Simulation summary

Calculations on the (10-11) surface of Cu3TaTe3Se (space group R3m) (ending in half a plane of Cu over Te, from the bulk band edges) with r2SCAN+rVV10 yield a surface ionization energy of 4.5 eV.
With PET-MAD-S 1.6+D3(BJ) (machine-learned potential), we obtain for X2-Sc₂SiO₅ (+0.75% (001) biaxial strain) an energy relative to the unstrained cell of 1.012 meV/atom and a mean in-plane stress, positive in tension of 1.822 GPa.
With PET-MAD-S 1.6+D3(BJ) (machine-learned potential), we obtain for RhBr₃ (space group C2/m) (at 1 GPa) a lowest optical phonon at the zone centre (negative if imaginary) of 74.82 cm⁻¹.
With r2SCAN+rVV10, we obtain for La₄CN (space group P2/m) a log moment slope with log volume of 0.88 and a hydrostatic bulk modulus of 39.2 GPa.